compound  symmetry  system  functional  remark  result
Ag-Al compound AgAl₆  R-3  -  DFT (r2SCAN)  -  Vzz(Ag) 0.00 ×10²¹ V/m²; Vzz(Al) 0.41 ×10²¹ V/m²; asymmetry parameter of the electric field gradient at Al 0.61; absolute value of the nuclear quadrupole coupling constant of aluminum 1.47 MHz; highest-frequency Al NQR line 0.414 MHz
Pb5SeS4  I4/mmm  -  r2SCAN+rVV10  -  average volume of lead atoms by Bader partitioning 24.6 Å3; average volume of selenium atoms by Bader partitioning 30.6 Å3; average volume of sulfur atoms by Bader partitioning 28.5 Å3
YPS  Pnma  -  DFT (r2SCAN)  -  Vzz(Y) -1.86 ×10²¹ V/m²; asymmetry parameter of the electric field gradient at Y 0.74; Vzz(P) -11.8 ×10²¹ V/m²; asymmetry parameter of the electric field gradient at P 0.60; Vzz(S) 1.87 ×10²¹ V/m²; asymmetry parameter of the electric field gradient at S 0.00
LaPdZn₂Si (lanthanum palladium zinc silicide)  Imm2  -  PET-OMat-S (machine-learned potential)  -  lowest zone-center optical phonon frequency (negative if imaginary) 61.33 cm⁻¹
La₂MgIr₄P₃ (lanthanum magnesium iridium phosphide)  P-4m2  -  DFT (r2SCAN)  -  reflectivity for light of wavelength 450 nm 47 %; reflectivity for light of wavelength 550 nm 46 %; reflectivity for light of wavelength 633 nm 44 %; reflectivity for light of wavelength 650 nm 44 %
Na4MgH6  Cc  -  hybrid DFT (HSE06)  -  calculated smallest valence-to-conduction band separation at the same k-point 4.30 eV; calculated band gap with SOC 4.30 eV
Ga₃AlN₄ (gallium aluminum nitride)  Cm  -  DFT (r2SCAN)  -  Frohlich constant for electrons 0.515; stabilisation energy of the electron polaron 50 meV; e⁻ polaron eff. mass 0.25 m₀; Fröhlich polaron coupling constant for holes 1.37; polaronic binding energy of a hole 134 meV; hole polaron effective mass 2.3 m₀
La-Pt-Zn-Al compound La₂Pt₄ZnAl₃  P-4m2  -  DFT (r2SCAN)  -  absorption cross section per particle volume (C_abs/V) for a small sphere immersed in water, 400 to 700 nm 24 μm²/μm³; absorption cross section per particle volume (C_abs/V) for a small sphere immersed in water, 700 to 1350 nm 6.0 μm²/μm³
Ti-Ta-Ir compound Ti₅TaIr₂  P-4m2  -  SevenNet-l3i5 (machine-learned potential)  without LO-TO splitting  ω_max(Γ) 326 cm⁻¹
Sr-Pd-Cu-Sn compound SrPd₄CuSn₂  R-3m  -  DFT (r2SCAN)  -  average partial charge on strontium by Bader partitioning 1.40 e; average partial charge on palladium by Bader partitioning -0.65 e; average partial charge on copper by Bader partitioning 0.24 e; average partial charge on tin by Bader partitioning 0.48 e
Fe₂PtCo₂NiGa₂  P-4m2  -  DFT (PBEsol)  -  V/N 11.9 Å³ per atom
TaPt5  C2/m  (010) surface, 7.8 Å film  DFT (r2SCAN)  -  mean nearest-neighbour distance 2.660 angstrom; slab thickness between the outermost nuclei 5.780 angstrom; minimum atomic pair distance r_min 2.603 angstrom